LaNi2Zn3 (P6/mmm), (30-31) surface | RPBE | RPBE E_ads(N₂, molecular): -0.59 eV